## RhAg2 (I4/mmm)
DFT (PBEsol) results
C12: 109.5 GPa
C13: 131.7 GPa
C33: 196.8 GPa
C44: 68.89 GPa
maximum site-projected spin moment: 0.292 Bohr magnetons
Drude ħω_p (rms average over x, y and z): 5.838 eV

## TiFe2Ga (P4/mmm)
DFT (PBEsol) results
C12: 126.6 GPa
C13: 159.0 GPa
C33: 267.5 GPa
C44: 117.6 GPa
maximum site-projected spin moment: 0.492 Bohr magnetons
MAE (positive for easy axis): 0.008 meV atom⁻¹